Simulation summary

* NbTe$_4$I in P$\bar{1}$: HSE06 theoretical energy band gap 0.68 eV
* BaCuP in P6$_3$/mmc: r2SCAN transport spin polarisation P$_t$ (negative for minority spin) 0.0 %
* hafnium(IV) telluride (HfTe$_2$) in P$\bar{3}$m1, 2D sheet, 5-layer-thick film: PBE+D3(BJ) cleaving energy 0.55 J/m²
* zinc-blende aluminum monophosphide, +2% axial strain in the [111] direction: PBEsol lattice constant a 5.497 angstrom, theoretical density 2.318 g/cc, mean nearest-neighbour (NN) spacing 2.375 angstrom, shortest Al–X distance (X in the first shell) 2.375 angstrom, largest Al–ligand distance in the first coordination shell 2.397 angstrom, average strain perpendicular to the loading direction -0.428 %; vs measured: unstrained AlP (F-43m): a = 5.45 Å (300 K), density = 2.42 g/cm³
* 3R-molybdenum(IV) selenide in R3m, 2D sheet, 4-layer-thick film: PBE+D3(BJ) cleaving energy 0.58 J/m²
* TlAgSe in Pnma: HSE06 theoretical direct band gap 1.19 eV
* MoRuRhAl in P4mm: PBE theoretical energy band gap 0.00 eV
* T′-Eu$_2$CuO$_4$: r2SCAN max. atomic moment 5.95 Bohr magnetons, magnetization 0.00 T, energy gain of the FM state over the most stable alternative spin configuration -17 meV per magnetic atom